{"formula": "Nb4Co4Si7", "sg": "#139", "xc": "r2SCAN meta-GGA", "volume [A^3/atom]": 13}
{"formula": "SrAl2Se4", "sg": "I422", "xc": "GGA-PBEsol", "volume [A^3/atom]": 26}
{"formula": "Al2.5Co1.5C3", "sg": "#166", "case": "random solid solution", "xc": "r2SCAN meta-GGA", "remark": "One of its two starts of the spins gave no result, and may have been far lower, so its energies are only upper limits", "volume [A^3/atom]": 11}
{"formula": "C14H24Pb2", "sg": "#12", "xc": "rVV10", "volume [A^3/atom]": 11}